Pd3Ag4 (Immm, #71) by r²SCAN → total magnetization per formula unit 0.00 μ_B
ScFeO3 (R32, #155) by r²SCAN (remark: not the ground state) → magnetic moment 5.0 μB per formula unit